- RhWZr2 [P4/mmm, no. 123]: BLYP cell volume V 76.53 Å³, number of atoms in the cell 4
- Sn5Li2 [P4/mbm, no. 127]: PET-MAD-S 1.6 (machine-learned potential) cell volume V 328.9 Å³, number of atoms in the cell 14
- TaGeSb [P4/nmm, no. 129]: r²SCAN unit cell volume (Z = 2) 114.4 Å³
- beta-MgCl2 [P-3m1, no. 164]: PET-OMat-S+D3(BJ) (machine-learned potential) unit-cell volume 65.91 Å³, number of formula units Z 1
- MnCu4Cl6F [F-43m, no. 216]: r²SCAN+U unit cell volume (Z = 4) 1071 Å³
- CsTaO3 [Cmmm]: PBEsol unit cell volume 292.1 Å³, number of formula units Z 4
- ZnLiP [P63mc, no. 186]: r²SCAN cell volume V (Z = 2) 89.88 Å³, volume per atom 14.98 Å³
- BiNS2Cl6 [Immm, no. 71]: PET-OMAD-S+D3(BJ) (machine-learned potential) unit cell volume (Z = 2) 486.3 Å³
- gamma-CuBr [F-43m]: PBE+D3(BJ) unit cell volume 182.2 Å³, number of formula units Z 4
- Ga2ScY2LuSb2O14 [C2/m, no. 12]: r²SCAN unit cell volume 513.9 Å³, number of formula units Z 2
- AlGaPt2Y [I-4m2, no. 119]: r²SCAN cell volume V 184.9 Å³, number of atoms in the cell 10
- Zn2CuZr3 [P4/mmm, no. 123]: r²SCAN+rVV10 conventional cell volume 106.8 Å³, number of formula units Z 1, volume per atom 17.80 Å³
- 1T-WSe2: rev-vdW-DF2 unit-cell volume 61.62 Å³, number of formula units Z 1
- CaSr2BaO4 [P4/mmm, no. 123]: SCAN+rVV10 unit cell volume 139.6 Å³, number of formula units Z 1
- Pt3W [R-3m, no. 166]: r²SCAN+rVV10 unit cell volume (hexagonal axes, Z = 3) 182.4 Å³
- GaIn2Pd4Y [R-3m, no. 166]: r²SCAN unit cell volume (hexagonal axes) 427.4 Å³, number of formula units Z 3
- rutile WO2: PBE cell volume V 67.84 Å³, number of atoms in the cell 6
- Rh3Sc3SiS2 [P-62m, no. 189]: r²SCAN unit cell volume (9 atoms) 135.9 Å³
- CuBaSeF [P4/nmm, no. 129]: HSE06 (remark: doubtful: the cell may not be fully relaxed) unit cell volume (Z = 2) 163.1 Å³
- Ba3ZrNb2O9 [P4/mmm]: SevenNet-l3i5 (machine-learned potential) volume of the conventional unit cell (15 atoms) 220.6 Å³
- Sr2GeP4 [Fdd2]: r²SCAN volume of the conventional unit cell 1386 Å³, number of formula units Z 8
- PbAuY [P63/mmc, no. 194]: HSE12s+SOC conventional cell volume (6 atoms) 146.3 Å³
- GaNi2La2 [P4/mbm, no. 127]: r²SCAN unit cell volume 211.4 Å³, number of formula units Z 2
- D023 ZrAl3 [I4/mmm]: PET-OMat-S (machine-learned potential) cell volume V (Z = 4) 279.3 Å³